1. V2RuIr (P2_1/m, #11), 99Ru Mössbauer spectroscopy: DFT-r2SCAN isomer shift against Ru metal (Ru) 0.06 mm/s, quadrupole coupling (Ru) 0.25 mm/s, field gradient Vzz (Ru) 3.19 ×10²¹ V/m², field gradient's asymmetry (Ru) 0.58
2. Y4NiCu3 (Pm, #6): DFT-r2SCAN mean Bader basin volume (Y) 17.6 Å³, mean Bader basin volume (Ni) 25.1 Å³, mean Bader basin volume (Cu) 24.4 Å³
3. Lu2RuNi3 (R-3m, #166): r2SCAN+rVV10+SOC density of states within about 0.2 eV of the Fermi level 0.910 states/eV per atom
4. Sc3AgAl (Cmcm, #63): DFT-r2SCAN formation energy -0.3 eV per atom